First-principles data

Task: estimate the optB88-vdW result for HfTi5Mo2Ga4 (C2/m) (+2.4% biaxial strain in the (001) plane, other dimensions held).
Answer: N(E) within ~0.4 eV of EF 0.665 states/eV per atom